We ran r2SCAN+rVV10 on C10H7O5W (P-1, No. 2) and found that its unit cell volume is 473.8 Å³ and its number of formula units Z is 2.
When zinc-blende AlAs (F-43m) is calculated with GFN1-xTB (tight binding), the unit-cell volume (Z = 4) is 173.5 Å³ and the volume per atom is 21.69 Å³.
We ran DFT (r2SCAN) on SrMgF4 (P2_1, No. 4) and found that its cell volume V is 947.5 Å³ and its number of atoms in the cell is 72.
We ran DFT (r2SCAN) on MoNi2Pd (P4/mmm, No. 123) and found that its cell volume (4 atoms) is 51.28 Å³.
When SiSn (P-3m1, No. 164) is calculated with hybrid DFT (HSE06), the unit cell volume is 215.8 Å³ and the number of formula units Z is 4.
We ran DFT (r2SCAN) on LiAgHgTaTe4 (P222, No. 16) and found that its volume of the unit cell is 307.7 Å³ and its number of atoms in the cell is 8.
When Bi8S3 (R-3m, No. 166) is calculated with r2SCAN+rVV10, the conventional cell volume (hexagonal axes, 33 atoms) is 1016 Å³ and the volume per atom is 30.80 Å³.
We ran r2SCAN0+SOC on Sr4SbBiO (I4mm, No. 107) and found that its volume of the conventional unit cell (14 atoms) is 434.5 Å³.